PBEsol+DMFT run on HfMn2As2 (I4/mmm) finished: electronic specific-heat coefficient γ = 13.680 mJ/(mol K²)
PBEsol+DMFT run on ordered Ta₀.₅Nb₀.₅W₂ (Cmm2, No. 35) finished: electronic specific-heat coefficient γ = 3.516 mJ/(mol K²)
PBEsol+DMFT run on Zr3V2Ag (P4/mmm) finished: electronic specific-heat coefficient γ = 36.432 mJ/(mol K²)
PBEsol+DMFT run on VNb₂N₃ (Cm, No. 8) finished: electronic specific-heat coefficient γ = 1.296 mJ/(mol K²)